r2SCAN gives HfTiFe2 in No. 123 a net moment of 0.00 μB/formula unit.
r2SCAN gives Cu2Si in No. 194 a net moment of 0.00 μB/formula unit.
r2SCAN gives CaBeF4 in No. 14 a net moment of 0.00 μB/formula unit.
r²SCAN+rVV10 predicts that ScVS2Se2 in No. 156 (remark: another spin order may be lower) has a net moment of 0.87 μB/formula unit.
r2SCAN gives CuZn2ScS4 in No. 156 a net moment of 0.00 μB/formula unit.
PBEsol predicts that Hf6C2N3 in No. 162 has a net moment of 0.00 μB/formula unit.
r²SCAN+U predicts that CoMnBO5 in No. 2 (remark: the magnetic order is undecided) has a net moment of 0.00 μB/formula unit.
PBE predicts that NaOH in No. 15 has a net moment of 0.00 μB/formula unit.
PBE predicts that Ce2O2Te in No. 139 has a net moment of 2.0 μB/formula unit.
PBE gives La2NiAl7 in No. 109 a net moment of 0.00 μB/formula unit.
PBEsol predicts that PuPt2Si2 in No. 129 (remark: not the ground state) has a net moment of 5.32 μB/formula unit.
r²SCAN+rVV10 predicts that HgCrO4 in No. 15 has a net moment of 0.00 μB/formula unit.
HSEsol gives Cu3TaTe2Se2 in Cmm2 a net moment of 0.00 μB/formula unit.
r2SCAN gives Ni5Zn3Ga2 in No. 65 a net moment of 0.00 μB/formula unit.
r2SCAN gives Ba3Si4Te in No. 140 a net moment of 0.00 μB/formula unit.
r2SCAN gives RbY2Ti2TaO10 in No. 14 a net moment of 0.00 μB/formula unit.
r²SCAN+rVV10 gives CrTiO3 in No. 155 a net moment of 2.0 μB/formula unit.
r²SCAN+rVV10 gives K2Se2 in No. 189 a net moment of 0.00 μB/formula unit.
r2SCAN gives Sr2LaZn2 in No. 127 a net moment of 0.00 μB/formula unit.
PBEsol gives MoCo3 in No. 187 (remark: other calculations of this phase find no net moment) a net moment of 3.81 μB/formula unit.
HSEsol gives defect chalcopyrite CdGa2Te4 in I-4 a net moment of 0.00 μB/formula unit.
r²SCAN+rVV10 gives IrBr3 in No. 148 a net moment of 0.00 μB/formula unit.
r2SCAN gives Sc3ZrC3 in No. 214 (remark: the magnetic order is undecided) a net moment of 0.99 μB/formula unit.
optB86b-vdW gives BiBr2F in Immm a net moment of 0.00 μB/formula unit.